[r²SCAN] ScIn2TaO6 (P312): total spin moment = 0.00 μB per formula unit
[r²SCAN] cubic LuCo4Au (F-43m, #216): total spin moment = 6.41 μB per formula unit
[r²SCAN] tetragonal Sc2TcPt (P4/mmm, #123) (remark: the magnetic order is undecided): total spin moment = 0.3 μB per formula unit
[WC] tetragonal LaMn2Ge2 (I4/mmm, #139) (remark: other calculations of this phase find no net moment): total spin moment = 4.13 μB per formula unit
[HSE06] CsCdP (P63/mmc): total spin moment = 0.00 μB per formula unit
[GGA-PBEsol] rhombohedral Ba4ZrTaRu2O12 (R-3m, #166) (remark: another spin order may be lower): total spin moment = 3.0 μB per formula unit
[GGA-PBE] hexagonal CoCu (P-6m2, #187): total spin moment = 1.66 μB per formula unit
[r²SCAN] ScRu2 (P63/mmc): total spin moment = 0.00 μB per formula unit
[GGA-PBEsol] orthorhombic TlAuSe (Pmma, #51): total spin moment = 0.00 μB per formula unit
[LDA] monoclinic Fe2AuC (C2/m, #12) (remark: another spin order may be lower): total spin moment = 3.35 μB per formula unit
[r²SCAN] tetragonal LiInSiTe4 (I-4, #82): total spin moment = 0.00 μB per formula unit
[r2SCAN+rVV10] chalcopyrite ZnSiP2 (I-42d): total spin moment = 0.00 μB per formula unit
[r²SCAN] tetragonal Cr5Al8 (I4/m, #87): total spin moment = 0.00 μB per formula unit
[GGA-PBEsol] hexagonal FeCo2 (P-6m2, #187) (remark: another spin order may be lower): total spin moment = 4.38 μB per formula unit
[r2SCAN+U] orthorhombic NiCoGeO4 (Imma, #74): total spin moment = 0.00 μB per formula unit
[r2SCAN+rVV10] orthorhombic CsHf2Te6 (Immm, #71): total spin moment = 0.00 μB per formula unit
[TM] β-cobalt pyroarsenate (remark: other calculations of this phase find no net moment): total spin moment = 6.00 μB per formula unit
[r²SCAN] WFe (Cmmm): total spin moment = 0.00 μB per formula unit
[r²SCAN] orthorhombic LaCoGe2 (Cmcm, #63): total spin moment = 0.00 μB per formula unit
[PBE+U] monoclinic Rb6Fe2O5 (Cm, #8): total spin moment = 0.00 μB per formula unit
[r²SCAN] orthorhombic CsBiOF4 (Pmma, #51): total spin moment = 0.00 μB per formula unit
[r²SCAN] Ca5Ga6As2 (R-3m): total spin moment = 0.00 μB per formula unit
[r²SCAN] CuGaGe2P4 (P-42c): total spin moment = 0.00 μB per formula unit
[r2SCAN+rVV10] CsCl-type CsBr (Pm-3m): total spin moment = 0.00 μB per formula unit
[r²SCAN] tetragonal SrLaAlTiO6 (P4bm, #100): total spin moment = 0.00 μB per formula unit
[r2SCAN+rVV10] rhombohedral LiFeHfZrO6 (R3, #146) (remark: another spin order may be lower): total spin moment = 5.0 μB per formula unit
[r²SCAN] D022-TiGa3 (I4/mmm, #139): total spin moment = 0.00 μB per formula unit
[HSE06] stillwellite-type NdSiBO5 (P3_1, #144) (remark: 4f moments left out): total spin moment = 0.00 μB per formula unit
[r²SCAN] Cu2HfCl4F2 (Fmmm): total spin moment = 0.00 μB per formula unit
[r²SCAN] hexagonal Y5In3 (P6_3/mcm, #193): total spin moment = 0.00 μB per formula unit
[r²SCAN] monoclinic Na8Cu5O10 (Cm, #8): total spin moment = 0.00 μB per formula unit
[r²SCAN] MgTi4B4N3 (P-3m1): total spin moment = 0.00 μB per formula unit